Compound & Space group & Method & Result \\
\hline
CsRbNa2Se2 & P4mm & OFR2 & conventional cell volume 187.3 Å³; number of atoms in the cell 6 \\
silver aluminium selenide (AgAlSe2) & P-4m2 & r2SCAN+rVV10 & conventional cell volume (4 atoms) 96.96 Å³ \\